Simulation summary

Task: estimate the r2SCAN meta-GGA result for Sc2Ni21B6 (space group Fm-3m).
Answer: energy above hull (E_hull) 0.0 meV per atom, E_coh 5.29 eV/atom, N(EF) 0.51 per eV per atom, unenhanced Sommerfeld coefficient γ 35.1 mJ/(mol K²) and ρ 8.04 g/cm³

Q: What does r²SCAN+rVV10 give for Sn2TaSe6 (space group C2/m)?
A: The energy above hull (E_hull) is 43 meV per atom, the E_coh is 4.06 eV/atom, the N(EF) is 0.19 per eV per atom, the unenhanced Sommerfeld coefficient γ is 4.05 mJ/(mol K²), the ρ is 6.35 g/cm³ and the spin-orbit-corrected formation energy per atom is -0.562 eV/atom.